Simulation summary

Fe$_{4}$Ir in No. 87 was studied in r2SCAN, where its ε at σ$_{max}$ in tension equals 12 % and its c-axis ideal tensile strength σ$_{ideal}$ equals 12.8 GPa.